With r²SCAN+rVV10, we obtain for Tm5Sb3 (P63/mcm) a conventional cell volume of 410.4 Å³ and a number of formula units Z of 2.
Calculations on FeGeF6 (P-1) with r²SCAN+U yield a conventional cell volume of 97.60 Å³ and a number of formula units Z of 1.